Simulation summary

| Compound | Symmetry | Method | Remark | Calculated VBM–CBM gap [eV] |
|---|---|---|---|---|
| orthorhombic erbium bismuth tungsten oxide ErBiW2O9 | #62 | HSE06+D3 | 4f levels left out | 4.1 |